Simulation summary

Within DFT (r2SCAN), VCr2Pt8 in Immm is found to have an absolute local spin moment on Cr including SOC of 2.99 μB.
Within TASK, monoclinic Ca₅Au₂ in C2/c is found to have a density of states within about 0.4 eV of the Fermi energy of 0.717 states/eV per atom.
Electron transport in tetragonal ZnBe₃O₄ in I4̄2m was studied in r2SCAN+SOC, where its thermopower at 600 K for a doping level of 1e+18 cm⁻³ equals -481 μV/K, its thermopower at 600 K for a doping level of 1e+19 cm⁻³ equals -286 μV/K and its thermopower at 600 K for a doping level of 1e+20 cm⁻³ equals -115 μV/K.
LiB15 in Imma was studied in DFT (r2SCAN), where its maximum ρλ over the transport axes equals 313 ×10⁻¹⁶ Ω m².
Within the Bethe-Salpeter equation for an X-ray absorption spectrum (on r2SCAN's bands), orthorhombic RuNOF₃ in Aea2 is found to have a BSE absorption cross-section at the first O K-edge peak of 7.14 Mb.
Within PET-OMat-S (machine-learned potential), Ta5VPdAu in Pmm2 (3 + 3 superlattice) is found to have a mean atomic volume of 17 A^3/atom.
Fm-3m PbS(110) on Fd-3m Ge(110), fit 3 was studied in r2SCAN+rVV10, where its W_sep equals 1.18 J m-2, its shortest distance across the interface equals 2.36 Å and its interface dipole potential step ΔV equals -0.894 eV.
Within WC, rock-salt titanium nitride (-2.4% biaxial strain in the (111) plane) is found to have a density of states within about 0.2 eV of the Fermi energy of 0.398 states/eV per atom and a mean carrier speed at the Fermi energy of 7.282 10⁵ m/s.
Within DFT (r2SCAN), MnNi5Pt2 in Pbam is found to have a mean atomic volume of 12 A^3/atom.
orthorhombic BaCu₃Ga in Imma was studied in DFT (r2SCAN), where its imaginary part of the interband dielectric function at 3 eV equals 7.5 and its imaginary part of the interband dielectric function at 5 eV equals 5.3.
MgSbTe in Pm was studied in r2SCAN+rVV10, where its calculated electronic band gap equals 0.0 eV.
Within DFT (r2SCAN), Pd2SnSb in P-6m2 is found to have an intraband plasma frequency of 6.34 eV, a root-mean-square Fermi velocity of 9.56 ×10⁵ m/s, a ρ·λ of 11.9 ×10⁻¹⁶ Ω m², a lowest Drude plasma frequency of 5.78 eV, a maximum plasma frequency of 6.60 eV and an electrical resistivity times electron mean free path (ρ·λ) for transport along the best axis of 11.3 ×10⁻¹⁶ Ω m².
Within HSE06+SOC, orthorhombic La₂BiCuS₅ in Pnma is found to have a σ/τ (undoped, 900 K) of 0.00040 ×10¹⁸ per Ω m s.
Within DFT (PBEsol), CsClF6 in R-3m (-2% uniaxial strain along [11-20]) is found to have a ΔE vs. the undeformed cell of 0.265 meV per atom and an axial stress under uniaxial loading (tensile positive) of -0.226 GPa.
Within DFT (r2SCAN), triclinic V₆WCr₂ in P1̄ is found to have an intraband plasma frequency of 3.89 eV, a root-mean-square Fermi velocity of 2.78 ×10⁵ m/s, a ρ·λ of 10.1 ×10⁻¹⁶ Ω m², a lowest Drude plasma frequency of 3.44 eV, a maximum plasma frequency of 4.36 eV and an electrical resistivity times electron mean free path (ρ·λ) for transport along the best axis of 8.39 ×10⁻¹⁶ Ω m².
TaIrGe in F-43m (temperature: 300, grain: 20) was studied in Boltzmann equation in PET-MAD, on a structure that the potential relaxed and DFT didn't, where its average κL at 300 K (MLIP, BTE) equals 30.23 W m⁻¹ K⁻¹, its κL along the highest-κL direction (BTE, MLIP, 300 K) equals 30.23 W m⁻¹ K⁻¹, its lowest directional lattice thermal conductivity at 300 K from the Boltzmann transport equation with a machine-learning interatomic potential equals 30.23 W m⁻¹ K⁻¹, its highest-to-lowest directional ratio of lattice thermal conductivity κl at 300 K obtained by solving the BTE with a machine learning potential (MLP) equals 1.00, its mean phonon thermal conductivity κph at 300 K for isotopically pure material (Boltzmann transport, machine-learned force field) equals 31.48 W m⁻¹ K⁻¹ and its MLIP-predicted mean relative line width of the phonon modes at 300 K from the Peierls-Boltzmann equation equals 0.25 %.